Calculated properties

| crystal | space group | system | functional | calculated lowest direct bandgap [eV] |
|---|---|---|---|---|
| BaSeSr3Te3 | Amm2, No. 38 | +2% biaxial strain parallel to (010), zero out-of-plane strain | PBEsol | 1.630 |